Computed values

Formula  Space group  Functional  Lowest zone-centre optical mode frequency [cm⁻¹]
trigonal yttrium titanium ruthenium oxide (YTiRuO6)  P312  r2SCAN meta-GGA  80
monoclinic CuAs2O6  C2/m  r²SCAN+U  139